{"compound": "Sr13Mn8O30 (strontium manganese oxide)", "space_group": "P-1", "method": "r2SCAN+U", "average partial charge on strontium by Bader partitioning [e]": 1.62, "average partial charge on manganese by Bader partitioning [e]": 1.96, "average partial charge on oxygen by Bader partitioning [e]": -1.22}
{"compound": "Rb2PbF6 (rubidium lead fluoride)", "space_group": "P-3m1", "method": "DFT-r2SCAN", "average partial charge on rubidium by Bader partitioning [e]": 0.92, "average partial charge on lead by Bader partitioning [e]": 2.47, "average partial charge on fluorine by Bader partitioning [e]": -0.72}
{"compound": "Br3 I1 Rb1", "space_group": "Pmmn", "method": "r2SCAN+rVV10", "average partial charge on rubidium by Bader partitioning [e]": 0.87, "average partial charge on iodine by Bader partitioning [e]": 0.47, "average partial charge on bromine by Bader partitioning [e]": -0.45}
{"compound": "Cs3Rb4KF8 (cesium rubidium potassium fluoride)", "space_group": "R-3m", "method": "DFT-r2SCAN", "average partial charge on cesium by Bader partitioning [e]": 0.89, "average partial charge on rubidium by Bader partitioning [e]": 0.88, "average partial charge on potassium by Bader partitioning [e]": 0.89, "average partial charge on fluorine by Bader partitioning [e]": -0.89}
{"compound": "NaBr·H2O", "space_group": "Pmma", "method": "r2SCAN+rVV10", "average partial charge on sodium by Bader partitioning [e]": 0.88, "average partial charge on oxygen by Bader partitioning [e]": -1.26, "average partial charge on hydrogen by Bader partitioning [e]": 0.60, "average partial charge on bromine by Bader partitioning [e]": -0.81}
{"compound": "intermetallic Sr2In2Al", "space_group": "C2/m", "method": "DFT-r2SCAN", "average partial charge on strontium by Bader partitioning [e]": 1.31, "average partial charge on indium by Bader partitioning [e]": -1.24, "average partial charge on aluminum by Bader partitioning [e]": -0.15}
{"compound": "intermetallic W2Co3Rh3", "space_group": "P-6m2", "method": "DFT-r2SCAN", "average partial charge on tungsten by Bader partitioning [e]": 0.91, "average partial charge on cobalt by Bader partitioning [e]": -0.04, "average partial charge on rhodium by Bader partitioning [e]": -0.57}
{"compound": "Cr4 K3 O16 P1", "space_group": "Cc", "method": "DFT-r2SCAN", "average partial charge on potassium by Bader partitioning [e]": 0.91, "average partial charge on chromium by Bader partitioning [e]": 2.18, "average partial charge on phosphorus by Bader partitioning [e]": 3.92, "average partial charge on oxygen by Bader partitioning [e]": -0.96}
{"compound": "La4SnBi2Te (lanthanum tin bismuth telluride)", "space_group": "I-4m2", "method": "r2SCAN+rVV10", "average partial charge on lanthanum by Bader partitioning [e]": 1.53, "average partial charge on tin by Bader partitioning [e]": -1.67, "average partial charge on bismuth by Bader partitioning [e]": -1.55, "average partial charge on tellurium by Bader partitioning [e]": -1.35}
{"compound": "RbCdPdF6 (rubidium cadmium palladium fluoride)", "space_group": "Imma", "method": "DFT-r2SCAN", "average partial charge on rubidium by Bader partitioning [e]": 0.93, "average partial charge on cadmium by Bader partitioning [e]": 1.53, "average partial charge on palladium by Bader partitioning [e]": 1.59, "average partial charge on fluorine by Bader partitioning [e]": -0.68}
{"compound": "YZn2Ga3", "space_group": "P-1", "method": "DFT-r2SCAN", "average partial charge on yttrium by Bader partitioning [e]": 1.68, "average partial charge on zinc by Bader partitioning [e]": -0.19, "average partial charge on gallium by Bader partitioning [e]": -0.43}
{"compound": "CuC10N2H6I4Br2", "space_group": "P-1", "method": "r2SCAN+rVV10", "average partial charge on copper by Bader partitioning [e]": 0.93, "average partial charge on carbon by Bader partitioning [e]": 0.14, "average partial charge on nitrogen by Bader partitioning [e]": -1.32, "average partial charge on hydrogen by Bader partitioning [e]": 0.11, "average partial charge on iodine by Bader partitioning [e]": 0.19, "average partial charge on bromine by Bader partitioning [e]": -0.56}